Calculated properties

Task: estimate the G0W0@r²SCAN, with spin-orbit coupling where it matters, averaged at 300 K, over all directions result for ZrSnSi2Se6 [Pc].
Answer: average hole effective mass (G0W0) 0.92 m_e